DFT results

Formula & Symmetry & Theory & n$_{∞}$ & ε$_{∞}$ & n at 589 nm & Birefringence in the long-wavelength limit & Optical anisotropy Δn (589 nm) & Direct absorption onset at α = 1 μm⁻¹ [eV] \\
\hline
monoclinic Li$_{4}$HfS$_{4}$ & C2/m & r2SCAN shifted to the HSE06 gap & 2.23 & 4.95 & 2.38 & 0.116 & 0.206 & 2.37 \\